Computed values

crystal & symmetry & system & method & result \\
\hline
AlSiTe & R$\bar{3}$m & Al 2p core-level photoemission, reference: aluminium, in space group 225 & r²SCAN & binding energy with respect to the top of the valence band 73.47 eV; core-level ΔE$_b$ 0.77 eV; initial-state contribution to the binding energy shift 0.17 eV; screening contribution to the core-level shift 0.60 eV \\
GaAl$_7$N$_8$ (gallium aluminum nitride) & Cm & Al 2p core-level photoemission, reference: aluminium, in space group 225 & r²SCAN & binding energy with respect to the top of the valence band 71.41 eV; core-level ΔE$_b$ -1.29 eV; initial-state contribution to the binding energy shift -3.13 eV; screening contribution to the core-level shift 1.85 eV \\
cubic perovskite LaAlO$_3$ & - & La 3d5/2 core-level photoemission & HSE & binding energy with respect to the top of the valence band 827.49 eV \\
AgHg$_2$AlSe$_4$ (silver mercury aluminum selenide) & I$\bar{4}$2m & Ag 3d5/2 core-level photoemission & HSE & binding energy with respect to the top of the valence band 364.89 eV \\